Computed values

Formula & Space group & Functional & Reuss-averaged bulk modulus at 300 K from r2SCAN with a Hubbard U correction [GPa] \\
\hline
CrGeO4 & I41md & r2SCAN+U, Reuss's bound at 300 K & 240.2 \\